Computed values

Crystal, Space group, Theory, Result
Rb₂CaSn₂Se₄, C2/m, r²SCAN+rVV10, quadrupole coupling size (Ca) 0.554 MHz; highest NQR line (Ca) 0.107 MHz; field gradient Vzz (Sn) -12.2 ×10²¹ V/m²; field gradient's asymmetry (Sn) 0.13
La₆Ge₂N, P2₁/c, r²SCAN, quadrupole coupling size (N) 0.235 MHz; highest NQR line (N) 0.212 MHz